1. YRhAu2 (I-4m2), neutral Y-on-Au antisite (site 2 of 2), 32-atom cell: PBEsol+DMFT largest long-lived d-shell local moment in the paramagnetic state 0.052 μ_B, maximum instantaneous local moment of a d shell 1.159 μ_B
2. orthorhombic Mn4GaSn (Cmmm): PBEsol+DMFT largest long-lived d-shell local moment in the paramagnetic state 0.693 μ_B, maximum instantaneous local moment of a d shell 2.142 μ_B, effective mass enhancement 1.848
3. cubic ordered Cr3Sn0.5Si0.5 (Pm-3): PBEsol+DMFT largest long-lived d-shell local moment in the paramagnetic state 0.184 μ_B, maximum instantaneous local moment of a d shell 1.975 μ_B, effective mass enhancement 1.300
4. orthorhombic Mn2ZrWO8 (Cmmm), (010) surface plane, slab thickness = 7.0 Å: PBEsol+DMFT (remark: not the ground state) largest long-lived d-shell local moment in the paramagnetic state 3.913 μ_B, maximum instantaneous local moment of a d shell 3.989 μ_B
5. tetragonal VW8 (I4/mmm): PBEsol+DMFT largest long-lived d-shell local moment in the paramagnetic state 0.081 μ_B, maximum instantaneous local moment of a d shell 1.771 μ_B, effective mass enhancement 1.034
6. ThCr2Si2-type BaPd2As2 (I4/mmm): PBEsol+DMFT largest long-lived d-shell local moment in the paramagnetic state 0.000 μ_B, maximum instantaneous local moment of a d shell 0.710 μ_B, effective mass enhancement 1.022
7. tetragonal PdTeI (P4_2/mmc): PBEsol+DMFT largest long-lived d-shell local moment in the paramagnetic state 0.018 μ_B, maximum instantaneous local moment of a d shell 0.763 μ_B
8. Pt4Pd4Ga (I4/mmm): PBEsol+DMFT largest long-lived d-shell local moment in the paramagnetic state 0.059 μ_B, maximum instantaneous local moment of a d shell 0.762 μ_B, effective mass enhancement 1.046
9. tetragonal MnFe2Al3 (P4/mmm): PBEsol+DMFT largest long-lived d-shell local moment in the paramagnetic state 2.156 μ_B, maximum instantaneous local moment of a d shell 2.676 μ_B
10. NiIn2SnBi (P3m1): PBEsol+DMFT largest long-lived d-shell local moment in the paramagnetic state 0.053 μ_B, maximum instantaneous local moment of a d shell 0.950 μ_B, effective mass enhancement 1.089
11. rhombohedral Ta2Nb3Ni (R-3m): PBEsol+DMFT largest long-lived d-shell local moment in the paramagnetic state 0.120 μ_B, maximum instantaneous local moment of a d shell 1.733 μ_B, effective mass enhancement 1.112
12. cubic CoCu4In (F-43m), (001) in-plane biaxial strain of +0.8%: PBEsol+DMFT (remark: doubtful: the result may have an error that comes from the set-up or the analysis) largest long-lived d-shell local moment in the paramagnetic state 1.417 μ_B, maximum instantaneous local moment of a d shell 1.775 μ_B, effective mass enhancement 4.116
13. SrRuCoAs2 (I-4m2): PBEsol+DMFT largest long-lived d-shell local moment in the paramagnetic state 0.091 μ_B, maximum instantaneous local moment of a d shell 1.465 μ_B, effective mass enhancement 1.171
14. trigonal SnTaVS6 (P-31m): PBEsol+DMFT (remark: not the ground state) largest long-lived d-shell local moment in the paramagnetic state 0.847 μ_B, maximum instantaneous local moment of a d shell 1.905 μ_B, effective mass enhancement 1.653
15. cubic IrCo2Ga (F-43m): PBEsol+DMFT largest long-lived d-shell local moment in the paramagnetic state 1.813 μ_B, maximum instantaneous local moment of a d shell 1.991 μ_B
16. Mn3Ge (P63/mmc), at 4 GPa: PBEsol+DMFT largest long-lived d-shell local moment in the paramagnetic state 1.451 μ_B, maximum instantaneous local moment of a d shell 2.375 μ_B, effective mass enhancement 3.360
17. tetragonal La2Cr2CSi2 (I4/mmm), Sb dopant on a Si site, 25% Sb doping: PBEsol+DMFT largest long-lived d-shell local moment in the paramagnetic state 0.703 μ_B, maximum instantaneous local moment of a d shell 2.054 μ_B
18. MnN2Se2 (P-3m1), -3% biaxial strain in the (0001) plane: PBEsol+DMFT largest long-lived d-shell local moment in the paramagnetic state 3.325 μ_B, maximum instantaneous local moment of a d shell 3.549 μ_B
19. rhombohedral CaPd4O8 (R-3m), with the lattice vectors of CaNi4O8: PBEsol+DMFT largest long-lived d-shell local moment in the paramagnetic state 1.281 μ_B, maximum instantaneous local moment of a d shell 1.455 μ_B
20. cubic TbCo4Au (F-43m): PBEsol+DMFT largest long-lived d-shell local moment in the paramagnetic state 0.845 μ_B, maximum instantaneous local moment of a d shell 1.596 μ_B, effective mass enhancement 2.544
21. NbS2 (R-3m), +2.4% biaxial strain in the (0001) plane: PBEsol+DMFT largest long-lived d-shell local moment in the paramagnetic state 0.191 μ_B, maximum instantaneous local moment of a d shell 1.677 μ_B, effective mass enhancement 1.143
22. cubic CoPSe (cobalt phosphoselenide) (P2_13): PBEsol+DMFT largest long-lived d-shell local moment in the paramagnetic state 0.000 μ_B, maximum instantaneous local moment of a d shell 1.324 μ_B
23. monoclinic MnCd2Bi3S6 (C2/m): PBEsol+DMFT (remark: not the ground state) largest long-lived d-shell local moment in the paramagnetic state 2.998 μ_B, maximum instantaneous local moment of a d shell 3.252 μ_B
24. rhombohedral Y2PdZnO6 (R-3): PBEsol+DMFT largest long-lived d-shell local moment in the paramagnetic state 0.016 μ_B, maximum instantaneous local moment of a d shell 1.103 μ_B
25. triclinic Ba2MnN3 (P-1), with the lattice vectors of Ca2MnN3: PBEsol+DMFT largest long-lived d-shell local moment in the paramagnetic state 0.248 μ_B, maximum instantaneous local moment of a d shell 1.805 μ_B, effective mass enhancement 1.245
26. cubic Ti2RuRh (Fm-3m): PBEsol+DMFT largest long-lived d-shell local moment in the paramagnetic state 0.131 μ_B, maximum instantaneous local moment of a d shell 1.573 μ_B
27. 2H-MoTe2 (P63/mmc): PBEsol+DMFT largest long-lived d-shell local moment in the paramagnetic state 0.058 μ_B, maximum instantaneous local moment of a d shell 1.785 μ_B
28. triclinic Hf3Ta2NbC6 (P-1), neutral Nb-on-Hf antisite defect (site 1 of 2), 24 atoms/cell: PBEsol+DMFT largest long-lived d-shell local moment in the paramagnetic state 0.079 μ_B, maximum instantaneous local moment of a d shell 1.659 μ_B
29. rhombohedral Fe2Sb3 (R-3c), (10-11) surface plane, slab thickness = 7.8 Å: PBEsol+DMFT largest long-lived d-shell local moment in the paramagnetic state 1.902 μ_B, maximum instantaneous local moment of a d shell 2.348 μ_B, effective mass enhancement 2.994
30. hexagonal TaCrGaC (P-6m2): PBEsol+DMFT largest long-lived d-shell local moment in the paramagnetic state 0.684 μ_B, maximum instantaneous local moment of a d shell 2.084 μ_B
31. Co2FeAl (Fm-3m), W substituting for Al, 1 in 8: PBEsol+DMFT largest long-lived d-shell local moment in the paramagnetic state 2.568 μ_B, maximum instantaneous local moment of a d shell 2.769 μ_B
32. FeNi5 (Cmmm): PBEsol+DMFT largest long-lived d-shell local moment in the paramagnetic state 2.481 μ_B, maximum instantaneous local moment of a d shell 2.721 μ_B